First-principles data

L21 SnCuNi2 by MACE-MPA-0 (machine-learned potential) → volume of the conventional unit cell (16 atoms) 213.3 Å³
K3Na2Mn2I9 (potassium sodium manganese iodide) (space group R3) by r2SCAN → volume of the conventional unit cell (hexagonal axes, Z = 3) 2363 Å³
LuCaNO (space group Pmma) by PBEsol → volume of the conventional unit cell (8 atoms) 126.0 Å³, volume per atom 15.75 Å³
NaTi5O3 (sodium titanium oxide) (space group P-3m1) by r2SCAN → volume of the conventional unit cell 230.4 Å³, number of formula units Z 2
Sc3GaN4 (scandium gallium nitride) (space group P2_1/m) by PET-OMat-S (machine-learned potential) → volume of the conventional unit cell 178.2 Å³, number of formula units Z 2, volume per atom 11.13 Å³
B1 columbium carbide by PBEsol → volume of the conventional unit cell (8 atoms) 88.08 Å³
intermetallic Fe7Ni (space group Cmmm) by MACE-MPA-0 (machine-learned potential) → volume of the conventional unit cell (Z = 2) 189.6 Å³
intermetallic NaIn (space group R-3m) by PBE+D3(BJ) → volume of the conventional unit cell (hexagonal axes) 158.6 Å³, number of formula units Z 3
Ga3GeCN3 (space group Pm) by r2SCAN+D3(BJ)-ATM → volume of the conventional unit cell (8 atoms) 91.58 Å³
KBiSSe (space group P2/m) by PBEsol → volume of the conventional unit cell (8 atoms) 225.2 Å³, volume per atom 28.14 Å³
Sr2RuS4 (space group I4/mmm) by SCAN+rVV10 → volume of the conventional unit cell 315.0 Å³, number of atoms in the cell 14, volume per atom 22.50 Å³
Ca2Ni3IrAs4 (calcium nickel iridium arsenide) (space group P-4m2) by r2SCAN → volume of the conventional unit cell (10 atoms) 165.5 Å³
Mg3AsN (space group Pnma) by r2SCAN → volume of the conventional unit cell (Z = 4) 296.4 Å³, volume per atom 14.82 Å³
Nb2Hf3CN4 (space group R-3m) by PET-OMAD-S (machine-learned potential) → volume of the conventional unit cell (hexagonal axes, Z = 3) 335.4 Å³
Y3ZnAl3Ge2 (yttrium zinc aluminum germanide) (space group P-62m) by r2SCAN → volume of the conventional unit cell (9 atoms) 179.8 Å³
Be2C3N6H3(NH2) (space group P1) by PBE → volume of the conventional unit cell (Z = 1) 289.9 Å³
intermetallic Ti2Ag3 (space group C2/m) by PBEsol → volume of the conventional unit cell (Z = 2) 165.4 Å³, volume per atom 16.54 Å³
intermetallic HfMn6Ga6 (space group P6/mmm) by PET-OMat-S (machine-learned potential) → volume of the conventional unit cell (Z = 1) 184.5 Å³
intermetallic Mo2Al3 (space group I4/mmm) by HSE06 → volume of the conventional unit cell 152.2 Å³, number of atoms in the cell 10
AgZnIn (space group P3m1) by HSE03 → volume of the conventional unit cell (3 atoms) 58.96 Å³
intermetallic Ru3Pd4 (space group C2/m) by PET-MAD-S 1.6 (machine-learned potential) → volume of the conventional unit cell (Z = 2) 199.6 Å³, volume per atom 14.26 Å³
intermetallic MgY2Zn2Cd2 (space group P1) by PET-OMat-S (machine-learned potential) → volume of the conventional unit cell (14 atoms) 316.2 Å³, volume per atom 22.58 Å³
Zn4SSe2Te (space group Cm) by r2SCAN → volume of the conventional unit cell 371.9 Å³, number of formula units Z 2, volume per atom 23.24 Å³
intermetallic WNi6Sn (space group P4/mmm) by HSE06 → volume of the conventional unit cell (8 atoms) 96.63 Å³, volume per atom 12.08 Å³